Simulation summary

trigonal PtThTe$_2$ in P3m1 by rev-vdW-DF2 → net magnetic moment per f.u. 0.00 μ_B
Cr5B2 in Pmmn by r²SCAN → net magnetic moment per f.u. 0.00 μ_B
orthorhombic FeRhPtAl in Pmmm by GGA-PBEsol (remark: another spin order may be lower) → net magnetic moment per f.u. 3.77 μ_B
rhombohedral Zr$_{12}$Co$_{15}$Al$_{32}$ in R$\bar{3}$m by r²SCAN → net magnetic moment per f.u. 8.48 μ_B
triclinic Rb$_4$La$_2$BiSbF$_{16}$ in P1 by GGA-PBEsol → net magnetic moment per f.u. 0.00 μ_B
cubic Fe$_4$AlGaO$_8$ in F$\bar{4}$3m by GGA-PBE (remark: another spin order may be lower) → net magnetic moment per f.u. 18.00 μ_B
A-type promethia by r²SCAN (remark: 4f moments left out) → net magnetic moment per f.u. 0.00 μ_B
trigonal Sn$_2$CrMoS$_8$ in P3m1 by LDA+SOC (remark: not the ground state) → net magnetic moment per f.u. 0.18 μ_B
tetragonal MnZn in P4/mmm by r²SCAN (remark: another spin order may be lower) → net magnetic moment per f.u. 3.70 μ_B
tetragonal VCrPt$_2$ in P4/mmm by GGA-PBEsol → net magnetic moment per f.u. 0.00 μ_B
tetragonal Sr$_2$GaSbO$_6$ in I4/m by HSE → net magnetic moment per f.u. 0.00 μ_B
trigonal LiGa$_3$O$_2$F$_6$ in P$\bar{3}$m1 by r²SCAN → net magnetic moment per f.u. 0.00 μ_B
trigonal TaCrMoC$_3$ in P3m1 by GGA-PBEsol (remark: another spin order may be lower) → net magnetic moment per f.u. 1.46 μ_B
Ruddlesden–Popper SRO327 in I4/mmm by rev-vdW-DF2 → net magnetic moment per f.u. 3.89 μ_B
cubic Co$_{21}$Ga$_2$B$_6$ in Fm$\bar{3}$m by r²SCAN → net magnetic moment per f.u. 25.77 μ_B
monoclinic Na$_2$TiSe$_3$ in C2/m by r²SCAN+rVV10 → net magnetic moment per f.u. 0.00 μ_B
Zr2Mn3Ir in R-3m by r²SCAN (remark: the magnetic order is undecided) → net magnetic moment per f.u. 2.43 μ_B
cubic sodium wolframate by r²SCAN+U → net magnetic moment per f.u. 0.00 μ_B
rhombohedral Sc$_2$Zr$_{10}$Ga$_4$C$_7$I in R$\bar{3}$m by r²SCAN → net magnetic moment per f.u. 0.00 μ_B
orthorhombic TiBN in Cmcm by GGA-PBE → net magnetic moment per f.u. 0.00 μ_B
rhombohedral Co$_6$NiPt$_{12}$ in R$\bar{3}$ by r²SCAN → net magnetic moment per f.u. 17.54 μ_B
orthorhombic FeNi$_4$Pt in Cmmm by r²SCAN → net magnetic moment per f.u. 6.65 μ_B
tetragonal YSe$_2$F in P4/nbm by r²SCAN+rVV10 → net magnetic moment per f.u. 0.00 μ_B
orthorhombic MnAu$_5$ in Cmmm by DFT-LDA (remark: other calculations of this phase find no net moment) → net magnetic moment per f.u. 4.26 μ_B